monoclinic barium zinc fluoride Ba2ZnF8 [#12] / DFT (r2SCAN) / mean Ba Bader volume 22.9 Å^3 / mean Zn Bader volume 7.9 Å^3 / mean F Bader volume 13.5 Å^3
monoclinic rhodium arsenide RhAs2 [#14], S_As defect, Wyckoff position 4e (0.16, 0.13, 0.82), at the chemical potential limit most favorable to the defect / r2SCAN with HSE06 band edges (remark: further charges may be stable) / energy of formation for net charge +1 with the electron chemical potential at the VBM 0.24 eV / energy of formation for net charge 0 with the electron chemical potential at the VBM 0.88 eV
Ti6FeCo [I4/mmm] / DFT (r2SCAN) / Ti 3d partial density of states at the Fermi level per eV per Ti atom 1.04 / Fe 3d partial density of states at the Fermi level per eV per Fe atom 0.37 / Co 3d partial density of states at the Fermi level per eV per Co atom 0.30
1T-SiTe2 [#164] / r2SCAN+rVV10 / phonon cutoff frequency 332 cm^-1 / arithmetic mean of the phonon frequencies 145 cm^-1 / Debye temperature from the mean phonon frequency 278 K / largest frequency gap in the phonon band structure 54 cm^-1 / ZPE 26.9 meV/atom / isochoric specific heat capacity (298 K) 0.251 J/g·K
tetragonal ZrIr2Zn intermetallic [#123] / DFT (r2SCAN) / mean interband ε″ (800–2500 nm) 25
Sr2AsI [R-3m] / r2SCAN+rVV10 / ΔE_hull 0.0 meV/atom / cohesive energy of the solid 3.81 eV per atom / volumetric mass density 4.42 g cm⁻³ / formation energy per atom including spin-orbit coupling -1.700 eV per atom
tetragonal vanadium cobalt germanide VCo6Ge [#123] / DFT (r2SCAN) (remark: doubtful) / lattice parameter along the a axis 3.546 Å / cell parameter along the c axis 7.250 Å
tetragonal FePd4 intermetallic [#87] / DFT (r2SCAN) / modulus of rigidity 54 GPa / Young's modulus of elasticity 147 GPa
chalcopyrite AgAlSe2, (110) surface plane / DFT (r2SCAN) / surface ionization energy 6.07 eV
orthorhombic La4SbS3 [#47] / r2SCAN+rVV10 / average net Bader charge per La atom 1.58 e / average net Bader charge per Sb atom -1.67 e / average net Bader charge per S atom -1.55 e
orthorhombic In2PdClBr3 [#38] / GW (G0W0 from r2SCAN) / computed minimum vertical band gap 2.675 eV
monoclinic yttrium scandium copper telluride YScCu2Te4 [#10] / DFT (r2SCAN) / lowest optical phonon frequency at Γ (imaginary shown as negative) 46.12 cm^-1